Calculated properties

Q: What does r2SCAN meta-GGA give for a-SiO2/largely crystalline HfO2 with a layer of (Pb,Ti)Ox, Pb:Ti = 50:50 (remark: a learned potential made the glass)?
A: The ΔVth is -0.456 V, the change in thickness on adding the layer is 2.782 Å and the formation energy per cation from the crystalline oxide is -0.296 eV.

Task: estimate the r2SCAN meta-GGA result for a-SiO2/largely crystalline HfO2 with a layer of (Eu,Zr)Ox, Eu:Zr = 50:50 (remark: a learned potential made the glass).
Answer: ΔVth -0.274 V, change in thickness on adding the layer 2.677 Å and formation energy per cation from the crystalline oxide 0.098 eV